Computed values

MgO3Zn2 (P3m1) / r2SCAN / unit cell volume: 141.7 Å³ / number of formula units Z: 2
Ag7Ca3Zn2 (R-3m) / r2SCAN+D3(BJ) / unit cell volume (hexagonal axes): 724.6 Å³ / number of formula units Z: 3 / volume per atom: 20.13 Å³